First-principles data

BaRhNiGa2 (I-4m2) by PET-OMat-S (machine-learned potential) -> volume per atom 21 Å3/atom
SrCaBr2 (R-3m), -1.5% uniaxial strain along [1-100] by optB86b-vdW -> N(E) within ~0.2 eV of E_F 0.603 states/eV per atom, Fermi velocity averaged over the Fermi surface 3.322 10⁵ m/s
YRh3Si2 (Imma), (101) surface, ending in half a plane of Rh over 2 Si by DFT (r2SCAN) -> γ_surf 1.9 J/m2
B1 magnesium oxide, B_Mg center by hybrid DFT (HSE06) -> M_tot (q = +1) 0 μ_B, M_tot (q = 0) 1 μ_B, M_tot (q = -1) 0 μ_B
ScPd₂ (Fddd, No. 70) by DFT (r2SCAN) -> volume per atom 17 Å3/atom
Ca2Pd5Cu2Ag (P4/mbm) by DFT (r2SCAN) -> ε_1 at 633 nm -3.4, imaginary part of the relative permittivity at 633 nm 22
BeHgS₂ (Pmc2₁, No. 26) by PET-OMat-S (machine-learned potential) -> ΔH_f -0.5 eV per atom
RhMn₂NiSe₈ (C2/m, No. 12) by DFT (r2SCAN) (remark: not the ground state) -> magnetic moment per atom 0.5 μ_B/atom
BaNiO2 (Cmcm), Ni vacancy by hybrid DFT (HSE06) (remark: further charges may be stable) -> (-/2-) double acceptor level above the valence band 0.52 eV, (-/2-) double acceptor level below the conduction band 2.17 eV
ScCrF₆ (100) (Fm3̄m, No. 225), F-terminated, with ScCrF₄ beneath, from the bulk band edges by hybrid DFT (HSE06) -> surface EA 4.7 eV
Ta₂W₃S₁₀ (Cm, No. 8), two-dimensional crystal, layer number N = 1 by rVV10 -> cleavage energy E_cl 0.5 J/m2
PbSnSe₂ (R3m, No. 160) by hybrid DFT (HSE06) -> wavenumber of the lowest-lying optical phonon at the Brillouin zone centre (negative if imaginary) 41.16 cm⁻¹
Al₂Sn₂S₅ (Pna2₁, No. 33), 119Sn Mössbauer spectrum by DFT (r2SCAN) -> site-averaged isomer shift δ_IS (CaSnO₃ or SnO₂ reference) 3.51 mm/s
Sr₃As₄ (Fdd2, No. 43) by r²SCAN + SOC (remark: The undoped crystal's own electrons and holes change the coefficient by 10 μV/K or more up to 10¹⁸ per cm³ at 600 K and up to 10¹⁹ at 900 K, and the second set's often at heavier doping and lower temperature too. Those values, of which some even have their sign reversed, hang on the gap, and on giving electrons and holes the same relaxation time. r2SCAN usually makes a gap too narrow. HSE06 gives these bands a gap of 1.12 eV) -> σ/τ at zero doping and T = 600 K 0.0028 ×10¹⁸ per Ω m s, σ/τ at zero doping and T = 900 K 0.075 ×10¹⁸ per Ω m s
barium magnesium carbonate (R3̄c, No. 167), Hᵢ center by hybrid DFT (HSE06) (remark: further charges may be stable) -> (+/-) transition level above the valence band 3.24 eV, (+/-) transition level below the conduction band 3.03 eV
MgSbTe (P3̄m1, No. 164) by r²SCAN+rVV10 -> volume per atom 34 Å3/atom
NiLa₃O (Pm3̄m, No. 221) by SCAN -> N(E) within ~0.2 eV of E_F 1.185 states/eV per atom
Sr3Mg2In (P-3m1) by DFT (r2SCAN) -> density of electronic states at ε_F 0.65 per eV per atom
TaFe₂As₃ (P2₁/m, No. 11) by r²SCAN+rVV10 -> volumetric mass density 9.32 g/cm^3, formation energy ΔE_cp relative to the most competing phases 86 meV/atom, cohesive energy (E_coh) 4.81 eV per atom, DOS at the Fermi level 0.43 per eV per atom
YCu₄Au (100) (F4̄3m, No. 216), terminated by half a layer of Cu, with Au beneath and, on the other side, terminated by half a layer of Cu, with Y beneath by DFT (r2SCAN) -> mean surface excess energy per unit area 1.56 J/m2, average isotropic surface stress (positive = tensile) 1.2 N/m
Rb₃CaSn₂Cl₉ (P3̄m1, No. 164) by r²SCAN+rVV10 -> conduction-band density-of-states effective mass 0.64 m_0, effective density of states in the conduction band at 300 K 1.3e+19 per cm³, CB1–CB2 separation 0.08 eV, hole effective mass 0.58 m_0, m*_DOS,h 0.54 m_0, valence band effective density of states N_v at 300 K 1e+19 per cm³
Zr3RhZn2 (P4/mmm) by DFT (r2SCAN) -> ΔH_f -0.5 eV per atom
Ba₆Bi₃O (110) (Cmc2₁, No. 36) by DFT-PBEsol -> γ_surf 0.4 J/m2
InSbS3 (Pnma) by r²SCAN+rVV10 -> specific isochoric heat capacity c_v at T = 298 K 0.346 kJ/(kg K)